Simulation summary

DFT-PBEsol predicts that KCl (potassium chloride) has a cell volume V of 243.8 Å³ and a number of formula units Z of 4. DFT-r2SCAN gives Na3V5O14 (space group P1) a cell volume V (Z = 1) of 330.2 Å³. GAM predicts that Y$_{2}$S$_{3}$ (yttrium sulfide) (space group R-3c) has a cell volume V (hexagonal axes, 30 atoms) of 769.8 Å³ and a volume per atom of 25.66 Å³. DFT-PBEsol gives SrMnO$_{3}$ (strontium manganese oxide) (space group I4/mcm) a cell volume V of 215.0 Å³, a number of formula units Z of 4 and a volume per atom of 10.75 Å³. DFT-r2SCAN predicts that La$_{2}$ScTiO$_{6}$ (lanthanum scandium titanium oxide) (space group P2$_{1}$/c) has a cell volume V of 257.8 Å³ and a number of formula units Z of 2. DFT-HSE06 predicts that Ga4SeSTe4 (space group Cm) has a cell volume V of 597.6 Å³ and a number of atoms in the cell of 20. WC predicts that NaMgSb (sodium magnesium antimonide) (space group F-43m) has a cell volume V (12 atoms) of 333.1 Å³. vdW-DF-cx gives NaCl-type BaS a cell volume V of 258.8 Å³ and a number of atoms in the cell of 8. PET-OMat-S (machine-learned potential) predicts that Mg$_{2}$CoPtSb$_{2}$ (magnesium cobalt platinum antimonide) (space group P-4m2) has a cell volume V (6 atoms) of 120.0 Å³ and a volume per atom of 19.99 Å³. AM05 predicts that Sn$_{2}$Ge$_{5}$C (space group Pm) has a cell volume V of 373.8 Å³ and a number of atoms in the cell of 16. DFT (LDA) gives TiTaSi$_{4}$ (titanium tantalum silicide) (space group Amm2) a cell volume V of 168.0 Å³ and a number of atoms in the cell of 12. rev-vdW-DF2 gives MgBe$_{2}$Br$_{6}$ (magnesium beryllium bromide) (space group Pmm2) a cell volume V of 236.8 Å³ and a number of formula units Z of 1. rVV10 predicts that Bi2Ga2STe5 (space group R3m) has a cell volume V (hexagonal axes) of 923.2 Å³, a number of formula units Z of 3 and a volume per atom of 30.77 Å³. DFT-PBEsol predicts that MgS (space group F-43m) has a cell volume V (8 atoms) of 180.3 Å³ and a volume per atom of 22.54 Å³. MACE-MPA-0 (machine-learned potential) predicts that the Pd-Fe compound PdFe (space group R-3m) has a cell volume V (hexagonal axes) of 84.51 Å³ and a number of atoms in the cell of 6. DFT-r2SCAN predicts that the Nb-Mo-Co compound NbMo$_{3}$Co$_{3}$ (space group P-6m2) has a cell volume V (7 atoms) of 93.97 Å³. DFT-PBEsol predicts that HgPbCd$_{2}$STe$_{3}$ (space group Pm) has a cell volume V of 275.3 Å³ and a number of formula units Z of 1. r²SCAN+U gives Ca$_{2}$NpMoO$_{6}$ (calcium neptunium molybdenum oxide) (space group P2$_{1}$/c) a cell volume V (Z = 2) of 265.2 Å³. r²SCAN+U gives CoCrO4 (space group I-4) a cell volume V (Z = 2) of 240.6 Å³ and a volume per atom of 20.05 Å³. DFT-r2SCAN gives LaNbO$_{4}$ (lanthanum niobium oxide) (space group P-4m2) a cell volume V of 75.65 Å³ and a number of atoms in the cell of 6. LAK gives NbI$_{5}$ (niobium iodide) (space group P-1) a cell volume V (12 atoms) of 507.8 Å³ and a volume per atom of 42.32 Å³. DFT-PBEsol predicts that Mn$_{2}$InB$_{2}$ (manganese indium boride) (space group Cmmm) has a cell volume V of 101.9 Å³ and a number of atoms in the cell of 10. DFT-HSE06 gives TiTaGaAl (space group Pmmm) a cell volume V of 63.94 Å³, a number of atoms in the cell of 4 and a volume per atom of 15.99 Å³. DFT-PBEsol gives VNiSi (space group F-43m) a cell volume V (12 atoms) of 159.3 Å³. DFT-r2SCAN predicts that TiHf$_{3}$B$_{8}$O$_{20}$ (space group P1) has a cell volume V of 267.2 Å³ and a number of atoms in the cell of 32. DFT-r2SCAN predicts that the La-Zr compound LaZr$_{35}$ (space group P-6m2) has a cell volume V of 841.7 Å³ and a number of atoms in the cell of 36. WC gives CdCu$_{2}$SiSe$_{2}$Te$_{2}$ (space group C2) a cell volume V of 394.2 Å³ and a number of atoms in the cell of 16. DFT-PBE predicts that the V-Ga-Al compound V$_{9}$Ga$_{10}$Al$_{2}$ (space group C2/m) has a cell volume V (42 atoms) of 653.5 Å³ and a volume per atom of 15.56 Å³. DFT-PBEsol predicts that SrAuSn$_{2}$Ge (strontium gold tin germanide) (space group I4mm) has a cell volume V of 249.2 Å³ and a number of atoms in the cell of 10. DFT-r2SCAN gives PtCu3 (space group Pmm2) a cell volume V (Z = 1) of 50.63 Å³. DFT-r2SCAN gives Ba$_{2}$Nb$_{3}$O$_{7}$ (barium niobium oxide) (space group P4/mmm) a cell volume V (36 atoms) of 490.3 Å³. r²SCANh gives CuOsO$_{3}$ (copper osmium oxide) (space group I4$_{1}$22) a cell volume V of 505.2 Å³ and a number of formula units Z of 8.